Computed values

BiAlO3 in R3m, No. 160
functional: DFT (r2SCAN)
remark: signs depend on the cell's orientation
r51 (electronic contribution): 1.63 pm/V
r13 (electronic contribution): 1.53 pm/V
r33 (electronic contribution): 0.06 pm/V
r22 (electronic contribution): -1.00 pm/V

Pt2Ga3 in contact with AlN (0001)
functional: DFT (r2SCAN)
γ_int: 1.89 J m-2

Ir3Ni in P-6m2
functional: hybrid DFT (HSE06)
remark: doubtful: it includes the strain energy of another functional's geometry
formation energy: 0.16 eV atom⁻¹

tin(IV) sulfide (SnS2) in R-3m, No. 166, substitutional oxygen impurity at the sulfur site (OS), 6c position, (x, y, z) = (0, 0, 0.14), growth chemical potentials minimizing the defect's E_form
functional: r2SCAN+rVV10 with HSE06 band edges
defect formation energy at the valence band maximum (q = +2): 0.71 eV
defect formation energy at the valence band maximum (q = +1): 0.68 eV
defect formation energy at the valence band maximum (q = 0): 0.70 eV

La2RuRh3As4 in P-4m2, (112) surface, ending in RhAs over La2RuRhAs2
functional: DFT (r2SCAN)
change in distance of the outermost As atoms from the slab midplane on relaxation: -0.23 Å
change in distance of the outermost Rh atoms from the slab midplane on relaxation: -0.32 Å

Sr2InSnN in P2_1/m, No. 11
functional: r2SCAN+rVV10
density of states at the Fermi energy including spin-orbit interaction: 0.04 per eV per atom

La3PtIn3Ge2 in P-62m, No. 189
functional: DFT (r2SCAN)
volume: 24.9 Å³/atom

BaMnS2(1 0 0) in Cmcm, No. 63, outermost layer BaMnS2, subsurface BaMnS2, from the bulk band edges
functional: r2SCAN+rVV10
surface ionisation energy: 4.67 eV

MoCu2Au2 in P-3m1
functional: DFT (r2SCAN)
density: 13.56 g/cc
⟨d_NN⟩: 2.703 Å
unit-cell parameter a: 2.761 Å
unit-cell edge length c: 11.44 Å
average Cu-site bond length (12 nearest neighbors): 2.734 Å

Bi2Ge3Te6 in R3m, No. 160, temp. 300 K
functional: r2SCAN+rVV10
phonon frequency below which 50% of the heat is carried: 42 cm^-1
phonon frequency below which 90% of the heat is carried: 103 cm^-1

Ce4NiOS6 in P6_3mc, No. 186
functional: hybrid DFT (HSE06)
theoretical VBM–CBM gap: 1.22 eV

BeGa2O4(0001) in R-3, No. 148
functional: DFT (r2SCAN)
surface ionisation energy: 6.82 eV

Sn7Si in P-4m2
functional: hybrid DFT (HSE06)
theoretical VBM–CBM gap: 0.00 eV

Na2Cu(NO3)4 in P21/c
functional: DFT (r2SCAN)
formation energy: -0.71 eV atom⁻¹

KBa2SrTi2Ta2O12 in P-4m2, No. 115
functional: DFT (r2SCAN)
net spin moment: 0.00 μB per atom

scandium(III) chloride (ScCl3) in R-3, No. 148
functional: r2SCAN+rVV10
mean Bader effective charge Q_B of Sc: 2.01 e
mean Bader effective charge Q_B of Cl: -0.67 e

Au3InAl in P2_1/m, No. 11
functional: DFT (r2SCAN)
interband ε_2 averaged over 800–2500 nm: 60

EuC2O2N2 in R3c, No. 161
functional: r2SCAN+U
average spin moment per Eu atom including induced moments: 6.99 μB

Ni3B in I-4
functional: DFT (r2SCAN)
shear modulus G: 78.0 GPa
modulus of elasticity: 213 GPa
Poisson's coefficient ν: 0.36
density: 8.58 g/cc
bulk modulus of elasticity: 262 GPa
universal anisotropy index A^U: 1.7
expt.: Ni3B (orthorhombic, Pnma): density 8.2 g/cm³ (theoretical density from lattice)

Y4Al4O11 in P1, No. 1
functional: DFT (r2SCAN)
m_e* (DOS): 2.7 m_0
effective density of states in the conduction band at 300 K: 1.1e+20 per cm³
CB1–CB2 separation: 0.54 eV
valence-band hole effective mass: 1.2 m_0
hole density-of-states effective mass: 2.2 m_0
valence-band effective DOS at 300 K: 8.1e+19 per cm³

CsAgThS3 in Cmcm, No. 63
functional: r2SCAN+rVV10
m_e* (DOS): 1.7 m_0
effective density of states in the conduction band at 300 K: 5.3e+19 per cm³
CB1–CB2 separation: 0.00 eV
valence-band hole effective mass: 1.5 m_0
hole density-of-states effective mass: 2.6 m_0
valence-band effective DOS at 300 K: 1e+20 per cm³

CsAu2Sn2 in C2/m, No. 12
functional: Eliashberg theory (on r2SCAN's linear response, with PBEsol's spin-orbit correction)
Sommerfeld coefficient γ (r2SCAN, SOC-corrected where applicable): 4.16 mJ/(mol K²)
superconducting transition temperature from anisotropic Eliashberg theory in r2SCAN, including any correction for spin-orbit coupling: 0.0 K
electron-phonon mass enhancement parameter λ: 0.33
superconducting T_c within the isotropic approximation to Eliashberg theory: 0.0 K
λ⟨ω²⟩ (r2SCAN, with any SOC correction): 29 meV²
logarithmic moment ω_log of the Eliashberg spectral function at the r2SCAN level, after any spin-orbit correction: 6.8 meV

YZn3N3 in P63/mmc
functional: DFT (r2SCAN)
energy above the ground-state hull: 0.0 meV/atom
atomisation energy per atom: 3.89 eV atom⁻¹
density: 6.30 g/cc

TaPd6Ag in P4/mmm, No. 123
functional: DFT (r2SCAN)
spectral reflectance R(λ) at 450 nm: 63 %
spectral reflectance R(λ) at 550 nm: 65 %
spectral reflectance R(λ) at 633 nm: 65 %
spectral reflectance R(λ) at 650 nm: 63 %